Calculated properties

| Compound | Symmetry | System | Theory | Remark | Result |
|---|---|---|---|---|---|
| IrScLaO6 | P-31c | - | r2SCAN and HSE06 | - | maximum polar-mode LO frequency ωLO 722 cm-1 |
| Hf2CdMgO6 | Amm2 | - | BEEF-vdW | - | formation energy -2.79 eV per atom |
| LaSc3GaN5 | R3m | - | r2SCAN meta-GGA | - | mass density 5.626 g/cm³; average nearest-neighbor distance ⟨dNN⟩ 2.268 Å; length of lattice vector a 3.260 Å; c 39.79 Å; mean La-site bond distance (CN = 6) 2.500 Å |
| ordered NiSe1.5S0.5 | C2/m | - | rVV10 | - | mean density of states in a window of roughly ±0.4 eV centred on EF 0.517 states/eV per atom; GH 26.54 GPa; E_Hill 69.46 GPa; Poisson's ratio νH in the Hill approximation 0.309 |
| Cs3IO5 | Cmcm | - | HSE06 hybrid DFT | - | theoretical energy band gap 3.98 eV |
| ZnSeF | C2 | +0.8% biaxial strain in the (001) plane | DD-RSH-CAM | - | theoretical direct band gap 4.025 eV |
| ThCs4O4 | C2/m | - | r2SCAN+rVV10 | - | theoretical energy band gap 2.35 eV |
| AgBaP3O9 | P2_12_12_1 | N_O defect, 4a position with (x, y, z) = (0.08, 0.4, 0.77) | r2SCAN with HSE06 band edges | further charges may be stable | (0/-) charge transition level above the VBM 2.06 eV; (0/-) charge transition level below the CBM 3.07 eV |